Ca2ScSbO6 in C2/m by r2SCAN -> elastic constant (C46) -4.7 GPa